First-principles data

alpha-PbF₂ (Pnma, no. 62) by G0W0 from r²SCAN (with r²SCAN's spin-orbit coupling added) -> calculated least direct gap by G0W0 with spin-orbit coupling 6.63 eV, calculated excess of the least direct gap over the band gap by G0W0 with spin-orbit coupling 0.31 eV
orthorhombic CsRbBr₅Cl (Pmn2₁, no. 31) by G0W0 from r²SCAN (with r²SCAN's spin-orbit coupling added) -> calculated least direct gap by G0W0 with spin-orbit coupling 4.60 eV, calculated excess of the least direct gap over the band gap by G0W0 with spin-orbit coupling 0.06 eV
monoclinic SrSO₄·2H₂O (C2/c, no. 15) by G0W0 from r²SCAN (with r²SCAN's spin-orbit coupling added) -> calculated least direct gap by G0W0 with spin-orbit coupling 9.44 eV, calculated excess of the least direct gap over the band gap by G0W0 with spin-orbit coupling 0.00 eV
RbMgI3 (P63/mmc) by G0W0 from r²SCAN (with r²SCAN's spin-orbit coupling added) -> calculated least direct gap by G0W0 with spin-orbit coupling 5.26 eV, calculated excess of the least direct gap over the band gap by G0W0 with spin-orbit coupling 0.15 eV
tetragonal BaAu₂O₄ (I4₁/a, no. 88) by G0W0 from r²SCAN (with r²SCAN's spin-orbit coupling added) -> calculated least direct gap by G0W0 with spin-orbit coupling 3.11 eV, calculated excess of the least direct gap over the band gap by G0W0 with spin-orbit coupling 0.02 eV
orthorhombic RbPbBr₃ (Cmcm, no. 63) by G0W0 from r²SCAN (with r²SCAN's spin-orbit coupling added) -> calculated least direct gap by G0W0 with spin-orbit coupling 3.90 eV, calculated excess of the least direct gap over the band gap by G0W0 with spin-orbit coupling 0.08 eV
tetragonal LiSeH (P4₁, no. 76) by G0W0 from r²SCAN (with r²SCAN's spin-orbit coupling added) -> calculated least direct gap by G0W0 with spin-orbit coupling 5.22 eV, calculated excess of the least direct gap over the band gap by G0W0 with spin-orbit coupling 0.00 eV
monoclinic Li₂SnGeS₄ (Cm, no. 8) by G0W0 from r²SCAN (with r²SCAN's spin-orbit coupling added) -> calculated least direct gap by G0W0 with spin-orbit coupling 3.13 eV, calculated excess of the least direct gap over the band gap by G0W0 with spin-orbit coupling 0.08 eV
BaMgTe2 (R-3m) by G0W0 from r²SCAN (with r²SCAN's spin-orbit coupling added) -> calculated least direct gap by G0W0 with spin-orbit coupling 2.98 eV, calculated excess of the least direct gap over the band gap by G0W0 with spin-orbit coupling 0.48 eV
triclinic GaSb(PO₄)₂ (P1, no. 1) by G0W0 from r²SCAN (with r²SCAN's spin-orbit coupling added) -> calculated least direct gap by G0W0 with spin-orbit coupling 7.09 eV, calculated excess of the least direct gap over the band gap by G0W0 with spin-orbit coupling 0.30 eV
hexagonal Na₃As (P6₃/mmc, no. 194) by G0W0 from r²SCAN (with r²SCAN's spin-orbit coupling added) -> calculated least direct gap by G0W0 with spin-orbit coupling 1.15 eV, calculated excess of the least direct gap over the band gap by G0W0 with spin-orbit coupling 0.00 eV
trigonal Na₂LiRhH₆ (P3̄m1, no. 164) by G0W0 from r²SCAN (with r²SCAN's spin-orbit coupling added) -> calculated least direct gap by G0W0 with spin-orbit coupling 5.23 eV, calculated excess of the least direct gap over the band gap by G0W0 with spin-orbit coupling 0.04 eV
LuSF (P63/mmc) by G0W0 from r²SCAN (with r²SCAN's spin-orbit coupling added) -> calculated least direct gap by G0W0 with spin-orbit coupling 5.28 eV, calculated excess of the least direct gap over the band gap by G0W0 with spin-orbit coupling 1.00 eV
triclinic Li₃PH(BH₄) (P1, no. 1) by G0W0 from r²SCAN (without spin-orbit coupling, for such light atoms) -> calculated least direct gap by G0W0 with spin-orbit coupling 4.92 eV, calculated excess of the least direct gap over the band gap by G0W0 with spin-orbit coupling 0.94 eV
monoclinic SnBrF (P2₁, no. 4) by G0W0 from r²SCAN (with r²SCAN's spin-orbit coupling added) -> calculated least direct gap by G0W0 with spin-orbit coupling 4.53 eV, calculated excess of the least direct gap over the band gap by G0W0 with spin-orbit coupling 0.44 eV
Cs2NaSbF6 (Fm-3m) by G0W0 from r²SCAN (with r²SCAN's spin-orbit coupling added) -> calculated least direct gap by G0W0 with spin-orbit coupling 7.46 eV, calculated excess of the least direct gap over the band gap by G0W0 with spin-orbit coupling 0.38 eV
cubic RbTlBr₂ (Fm3̄m, no. 225) by G0W0 from r²SCAN (with r²SCAN's spin-orbit coupling added) -> calculated least direct gap by G0W0 with spin-orbit coupling 5.39 eV, calculated excess of the least direct gap over the band gap by G0W0 with spin-orbit coupling 0.36 eV